{"formula": "ordered Cs₀.₂₅K₀.₂₅Rb₀.₅MgP", "sg": "I4mm", "xc": "r²SCAN+D3(BJ)-ATM+SOC", "unit cell volume [Å³]": 634.7, "number of atoms in the cell": 24}
{"formula": "Ta₁₀MoW", "sg": "P1̄", "xc": "HISS", "unit cell volume [Å³]": 212.3, "number of formula units Z": 1}
{"formula": "ZrGe2", "sg": "P6/mmm", "xc": "OFR2", "unit cell volume (Z = 1) [Å³]": 55.98}
{"formula": "Mg₆PtGa₂", "sg": "P6̄2m", "xc": "MS-B86bl", "unit cell volume (9 atoms) [Å³]": 176.6}
{"formula": "Rh₂CuZn₃", "sg": "Cmmm", "xc": "DFT-r2SCAN", "unit cell volume [Å³]": 156.7, "number of atoms in the cell": 12}
{"formula": "NaSr₂AcTeSe₃", "sg": "Pm", "xc": "MACE-MPA-0 (machine-learned potential)", "unit cell volume (Z = 1) [Å³]": 259.4}
{"formula": "LaAuTe", "sg": "P4/nmm", "xc": "r²SCAN+rVV10", "unit cell volume [Å³]": 172.6, "number of formula units Z": 2}
{"formula": "ScZrZn", "sg": "P4/nmm", "xc": "DFT (LDA)", "unit cell volume [Å³]": 114.8, "number of formula units Z": 2}
{"formula": "ordered BeTe₀.₅Se₀.₅", "sg": "I4̄2d", "xc": "r²SCAN+rVV10", "unit cell volume (16 atoms) [Å³]": 315.4}
{"formula": "Ge5SnN8", "sg": "Pm", "xc": "DFT-PBEsol", "unit cell volume [Å³]": 183.8, "number of formula units Z": 1}
{"formula": "In₂PbMgCl₆", "sg": "R3̄", "xc": "DFT-r2SCAN", "unit cell volume (hexagonal axes, 30 atoms) [Å³]": 863.2, "volume per atom [Å³]": 28.77}
{"formula": "Ni₂CuTi₅", "sg": "Imm2", "xc": "DFT-PBEsol", "unit cell volume (16 atoms) [Å³]": 222.6}